compound	method	remark	ideal work of separation (unrelaxed) [J/m2]	interlayer distance [angstrom]	work function Φ of the contact [eV]	change in E_vac after adding the 2D layer [eV]
W (110)/1L-GaTe junction	r2SCAN+rVV10	-	1.31	2.58	4.93	-0.688
graphite/1L-MoSi2N4 junction	r2SCAN+rVV10	-	0.364	3.291	4.311	0.145
monolayer WSe2 on Pt(110)	r2SCAN+rVV10	-	1.52	2.32	5.36	-0.910
Pt (100)/1L-ZrSe3 junction	r2SCAN+rVV10	the sheet didn't stay whole	2.093	2.262	5.811	-0.902
VTe2/1L-WSe2 junction	r2SCAN+rVV10	-	0.284	3.68	4.83	-0.0310